| crystal | space group | method | remark | max. atomic moment [Bohr magnetons] | saturation magnetisation μ_0M_s [T] | E(lowest non-FM order) − E(FM) [meV per magnetic atom] |
|---|---|---|---|---|---|---|
| Fe3CrO6 | Cm, No. 8 | HSE | the magnetic order is undecided | 3.95 | 0.00 | -177 |